Computed values

Boltzmann equation in PET-MAD, on a structure that the potential relaxed and DFT didn't predicts that Cu2Ta4O11 (C2/c) (temperature: 300) has a wave-like tunneling fraction of κL at 300 K from the Boltzmann transport equation with a machine learning potential of 42.95 %, a MLIP-BTE ratio of four-phonon to total scattering for heat-conducting modes at T = 300 K of 9.6 %, a MFP below which phonons contribute 50% of κ_lat at 300 K (ML potential, BTE) of 2.2 nm, a κ_lat (a axis, 300 K, MLIP-BTE) of 1.41 W/(m K), a κ_lat along the b axis at 300 K from the phonon Boltzmann equation with a machine-learned potential of 1.49 W/(m K) and a c-axis phonon thermal conductivity κph at T = 300 K (Boltzmann transport equation, MLFF) of 1.95 W/(m K).
Boltzmann equation in PET-MAD, on a structure that the potential relaxed and DFT didn't gives SrAlGeO₆B (P3̄) (temperature: 300) a wave-like tunneling fraction of κL at 300 K from the Boltzmann transport equation with a machine learning potential of 6.48 %, a MLIP-BTE ratio of four-phonon to total scattering for heat-conducting modes at T = 300 K of 5.1 %, a MFP below which phonons contribute 50% of κ_lat at 300 K (ML potential, BTE) of 17.5 nm, a κ_lat (a axis, 300 K, MLIP-BTE) of 7.98 W/(m K), a κ_lat along the b axis at 300 K from the phonon Boltzmann equation with a machine-learned potential of 7.98 W/(m K) and a c-axis phonon thermal conductivity κph at T = 300 K (Boltzmann transport equation, MLFF) of 2.91 W/(m K).